Computed values

formula & space group & theory & lowest zone-center optical phonon frequency (negative if imaginary) [cm⁻¹] \\
\hline
Ti4 V5 & I4/mmm & PET-OMat-S (machine-learned potential) & 40.15 \\
Ba2 Ir1 Ni1 O6 & Fm3̄m & r2SCAN & 125.2 \\
As1 B2 In5 Sb6 & R3m & r2SCAN & 21.86 \\
Bi1 Y1 Zr1 & P4/nmm & optB88-vdW & 60.32 \\